DFT results

CeRh6Si4 [P-6m2] | linear response in PBEsol | electron-phonon coupling parameter λel-ph 0.15
Pd6PbSe2 [I4mm] | linear response in PBEsol | electron-phonon coupling parameter λel-ph 0.43
Ra3Au [R-3c] | linear response in PBEsol | electron-phonon coupling parameter λel-ph 0.16
BaCd2 [Imma] | linear response in PBEsol | electron-phonon coupling parameter λel-ph 0.34
TbSc4S5 [C2/m] | linear response in r2SCAN | electron-phonon coupling parameter λel-ph 0.84
Sc3CoAl3Ge2 [P-62m] | linear response in PBEsol | electron-phonon coupling parameter λel-ph 0.21
MoBeB [P-6m2] | linear response in PBEsol | electron-phonon coupling parameter λel-ph 0.27
Nb2MoOs [Fm-3m] | linear response in PBEsol | electron-phonon coupling parameter λel-ph 0.28
Ti2W [P-3m1] | linear response in PBEsol | electron-phonon coupling parameter λel-ph 1.04
Pb4AsSe3 [R-3m] | linear response in r2SCAN | electron-phonon coupling parameter λel-ph 0.97
Zr4RhAs [I422] | linear response in PBEsol | electron-phonon coupling parameter λel-ph 0.53
NaGa2Ge2 [I4/mmm] | linear response in PBEsol | electron-phonon coupling parameter λel-ph 0.76
L10 TiGa | linear response in PBEsol | electron-phonon coupling parameter λel-ph 0.35
Sr3Ag2O4Cl2 [I4/mmm] | linear response in PBEsol | electron-phonon coupling parameter λel-ph 0.23
La6YTh [P3m1] | linear response in PBEsol | electron-phonon coupling parameter λel-ph 1.42
Zr2Te [P4/nmm] | linear response in PBEsol | electron-phonon coupling parameter λel-ph 0.20